Computed values

Within r²SCAN+rVV10, Tl2AuInBr6 [P1] is found to have an energy above the convex hull of 36 meV atom⁻¹, a cohesive energy of 2.80 eV/atom, a crystal density of 6.44 g/cm³ and a ΔH_f (incl. SOC) of -0.751 eV/atom.